First-principles data

r2SCAN meta-GGA gives C14 Cr2Ti an energy above hull of 103 meV/atom, a cohesive energy of 3.78 eV/atom, a states at Fermi level of 0.53 per eV per atom, an unenhanced Sommerfeld coefficient of 3.78 mJ/(mol K²) and a density of 6.35 g/cm³.

r2SCAN meta-GGA gives ZnCaGe [#194] an energy above hull of 0.0 meV/atom, a cohesive energy of 3.10 eV/atom, a states at Fermi level of 0.10 per eV per atom, an unenhanced Sommerfeld coefficient of 0.69 mJ/(mol K²) and a density of 4.56 g/cm³.

r2SCAN meta-GGA gives Ga3RuTi6 [#11] an energy above hull of 91 meV/atom, a cohesive energy of 4.77 eV/atom, a states at Fermi level of 0.58 per eV per atom, an unenhanced Sommerfeld coefficient of 13.6 mJ/(mol K²) and a density of 6.36 g/cm³.

PBEsol+DMFT gives Al3CoW4 [#8] (with the lattice vectors of Ti4CoAl3) an electronic heat capacity coefficient γ of 18.432 mJ/(mol K²).

r2SCAN meta-GGA predicts that L21 SnZrRu2 has an isochoric heat capacity (50 K) of 20.0 J/(mol K), an isochoric heat capacity (100 K) of 60.0 J/(mol K), an isochoric heat capacity (200 K) of 86.8 J/(mol K), an isochoric heat capacity (298 K) of 93.6 J/(mol K), an isochoric heat capacity (600 K) of 98.4 J/(mol K) and an isochoric heat capacity (1000 K) of 99.2 J/(mol K).

r2SCAN meta-GGA predicts that Al2CoTi8 [#71] has an energy above hull of 90 meV/atom, a cohesive energy of 4.69 eV/atom, a states at Fermi level of 0.72 per eV per atom, an unenhanced Sommerfeld coefficient of 18.6 mJ/(mol K²) and a density of 4.57 g/cm³.

PET-MAD, harmonic, at constant volume, on a structure that the potential relaxed and DFT didn't predicts that Pt3MoP5 [#29] has a harmonic heat capacity at 298 K by a learned potential of 195.3 J/(mol K).

r2SCAN meta-GGA gives HfTiMnFe [P4mm] an energy above hull of 85 meV/atom, a cohesive energy of 4.84 eV/atom, a states at Fermi level of 1.02 per eV per atom, an unenhanced Sommerfeld coefficient of 9.60 mJ/(mol K²), a density of 8.97 g/cm³ and a formation energy with spin-orbit coupling of -0.108 eV/atom.

r2SCAN meta-GGA gives SrPb2OsO6 [P21/c] an energy above hull of 29 meV/atom, a cohesive energy of 4.88 eV/atom, a states at Fermi level of 0.23 per eV per atom, an unenhanced Sommerfeld coefficient of 5.5 mJ/(mol K²), a density of 8.67 g/cm³ and a formation energy with spin-orbit coupling of -1.567 eV/atom.

r2SCAN meta-GGA gives Co5NiS8 [#216] an isochoric heat capacity (50 K) of 35 J/(mol K), an isochoric heat capacity (100 K) of 130 J/(mol K), an isochoric heat capacity (200 K) of 258 J/(mol K), an isochoric heat capacity (298 K) of 302 J/(mol K), an isochoric heat capacity (600 K) of 336 J/(mol K) and an isochoric heat capacity (1000 K) of 344 J/(mol K).

r2SCAN meta-GGA gives RhY4 [#141] an energy above hull of 39 meV/atom, a cohesive energy of 4.76 eV/atom, a states at Fermi level of 0.92 per eV per atom, an unenhanced Sommerfeld coefficient of 10.85 mJ/(mol K²) and a density of 5.08 g/cm³.

r2SCAN meta-GGA gives TiMoMn4 [F-43m] an energy above hull of 99 meV/atom, a cohesive energy of 3.84 eV/atom, a states at Fermi level of 0.77 per eV per atom, an unenhanced Sommerfeld coefficient of 10.86 mJ/(mol K²) and a density of 7.21 g/cm³.

r2SCAN meta-GGA gives Ga3Ni12Mo [#123] an energy above hull of 0.0 meV/atom, a cohesive energy of 4.60 eV/atom, a states at Fermi level of 0.44 per eV per atom, an unenhanced Sommerfeld coefficient of 16.5 mJ/(mol K²) and a density of 9.37 g/cm³.

r2SCAN meta-GGA predicts that TaCuO3F [#2] has an isochoric heat capacity (50 K) of 19.8 J/(mol K), an isochoric heat capacity (100 K) of 51.6 J/(mol K), an isochoric heat capacity (200 K) of 94.2 J/(mol K), an isochoric heat capacity (298 K) of 115.8 J/(mol K), an isochoric heat capacity (600 K) of 138.6 J/(mol K) and an isochoric heat capacity (1000 K) of 145.2 J/(mol K).

PBEsol+DMFT gives Pt3Co2 [#12] (with the lattice vectors of Co2Ni3) an electronic heat capacity coefficient γ of 27.565 mJ/(mol K²).

r2SCAN meta-GGA gives Ga2PtRhFe2Ti2 [#115] an energy above hull of 52 meV/atom, a cohesive energy of 5.04 eV/atom, a states at Fermi level of 0.27 per eV per atom, an unenhanced Sommerfeld coefficient of 5.12 mJ/(mol K²), a density of 9.82 g/cm³ and a formation energy with spin-orbit coupling of -0.600 eV/atom.